First-principles data

formula; space group; case; theory; result
SrCo2Al9; P6/mmm; pair of Al_Co and Co_Al antisite defects, charge: 0; DFT (r2SCAN); energy cost of swapping two nearby atoms 3.67 eV
NiPt; Cmm2; -; DFT (r2SCAN); "unscreened plasma frequency 4.68 eV; rms Fermi velocity ⟨v_F²⟩^(1/2) 3.40 ×10⁵ m/s; product of resistivity and mean free path 9.54 ×10⁻¹⁶ Ω m²; minimum plasma energy ħω_p 4.19 eV; largest principal plasma frequency 5.03 eV; resistivity–mean free path product along the best axis 8.34 ×10⁻¹⁶ Ω m²"
BaCrCoP2; I-4m2; -; DFT (r2SCAN); "logarithmic derivative of the magnetic moment with respect to volume 2.11; bulk modulus 64.6 GPa"
wurtzite GaN; P63mc; Fe on Ga's site next to interstitial Be; hybrid DFT (HSE06); "association energy (positive means attraction) for (Fe_Ga-Be_i)^2+ formed from Fe_Ga^0 + Be_i^2+ 0.19 eV; association energy (positive means attraction) for (Fe_Ga-Be_i)^+ formed from Fe_Ga^- + Be_i^2+ 1.73 eV; association energy (positive means attraction) for (Fe_Ga-Be_i)^0 formed from Fe_Ga^- + Be_i^2+ + e⁻ 1.83 eV"